DFT results

r2SCAN gives K2MoO6Te [No. 160] a total spin moment per formula unit of 0.00 μB.
rev-vdW-DF2 gives L12 Ni3Cr a net magnetic moment per formula unit of 2.13 μB.
r2SCAN gives NaMnGe [P63/mmc] a total spin moment per formula unit of 4.04 μB.
LDA gives Co3V [No. 139] (remark: another spin order may be lower) a magnetic moment per formula unit of 1.82 μB.
optB86b-vdW predicts that Ga3Si4S3 [No. 164] has a net moment of 0.00 μB/formula unit.
r2SCAN+rVV10 gives BiGeRuO7 [No. 9] a magnetic moment per formula unit of 0.00 μB.
r2SCAN+rVV10 gives CuK2SbCl6 [No. 225] a magnetic moment of 0.00 μB/formula unit.
r2SCAN+U predicts that Ni4Y7LuF32 [No. 8] (remark: the magnetic order is undecided) has a magnetic moment of 0.00 μB per formula unit.
PBE gives Fe3LiO5 [No. 9] a total spin moment per formula unit of 0.00 μB.
r2SCAN gives HgCa2N [No. 194] a total magnetic moment of 0.00 μB/formula unit.
r2SCAN+rVV10 gives ZnCN2 [No. 119] a magnetic moment of 0.00 μB/formula unit.
r2SCAN+rVV10 gives Mg3Tl2Te4 [No. 6] a magnetic moment of 0.00 μB per formula unit.
r2SCAN predicts that NaBC6 [No. 174] has a total magnetic moment per formula unit of 0.00 μB.
r2SCAN predicts that NiBaS2O8 [No. 148] (remark: another spin order may be lower) has a total magnetic moment per formula unit of 2.00 μB.
r2SCAN+U predicts that Cu2CrVO4 [P2/m] (remark: the magnetic order is undecided) has a magnetic moment of 0.00 μB per formula unit.
r2SCAN predicts that FeLaSb2 [No. 129] (remark: the magnetic order is undecided) has a magnetic moment of 3.06 μB/formula unit.
r2SCAN predicts that TiMgHo2O6 [No. 14] (remark: 4f moments left out) has a magnetic moment of 0.00 μB/formula unit.
HSE06 predicts that SnCa3Te4 [No. 65] has a total magnetic moment of 0.00 μB/formula unit.
HSEsol gives Rb2As3 [No. 69] a total magnetic moment per formula unit of 0.00 μB.
r2SCAN gives VCrSe4 [No. 74] (remark: another spin order may be lower) a total magnetic moment per formula unit of 3.41 μB.
r2SCAN predicts that CrZr10Sb5 [No. 97] has a total magnetic moment of 0.00 μB/formula unit.
r2SCANh predicts that NaAl3P2Se2 [P-4m2] has a net magnetic moment of 0.00 μB/formula unit.
HISS gives PuSi [Fm-3m] (remark: not the ground state) a net moment of 5.72 μB per formula unit.
r2SCAN gives IrRa2O5 [No. 62] a total spin moment of 0.00 μB/formula unit.
r2SCAN gives AlGaMn [No. 131] (remark: other calculations of this phase find no net moment) a magnetic moment per formula unit of 1.99 μB.
r2SCAN gives MoCr6Ba4O16 [No. 42] a total magnetic moment of 0.00 μB per formula unit.
r2SCAN predicts that TaIrO4 [No. 109] has a magnetic moment of 0.00 μB/formula unit.
r2SCAN predicts that Ni3Mg [No. 221] has a total magnetic moment of 1.42 μB/formula unit.
r2SCAN+U predicts that Rh3Fe2NaO8 [No. 212] has a magnetic moment per formula unit of 0.00 μB.
r2SCAN+rVV10 gives Bi3CuTi3Li2 [No. 193] a total spin moment per formula unit of 0.00 μB.
r2SCAN+rVV10 predicts that AlGa2Rb3Te6 [No. 15] has a net magnetic moment of 0.00 μB/formula unit.
r2SCAN+rVV10 gives I3Cl [No. 59] a total magnetic moment per formula unit of 0.00 μB.